Formula  Symmetry  Method  Result
tetragonal FeLaSrO4  #107  hybrid DFT (HSE06)  magnetic moment 0.00 μB per atom
tetragonal K2N3Br  #127  DFT (r2SCAN)  field gradient Vzz (K) 0.191 ×10²¹ V/m²; field gradient's asymmetry (K) 0.00; quadrupole coupling size (K) 0.279 MHz; highest NQR line (K) 0.139 MHz; field gradient Vzz (Br) 0.74 ×10²¹ V/m²; field gradient's asymmetry (Br) 0.36
hexagonal TiSe  #187  r2SCAN+D4  magnetic moment 0.00 μB per atom
hexagonal Al3Rh2RuSc3  #189  DFT (r2SCAN)  unscreened plasma energy of free electrons 3.35 eV; least unscreened plasma energy over polarisations 3.10 eV; lowest plasmon 14.60 eV; sunlight absorbed by an opaque piece 44 %; daylight through a 10 nm film 23 %; width of hyperbolic range 0.00 eV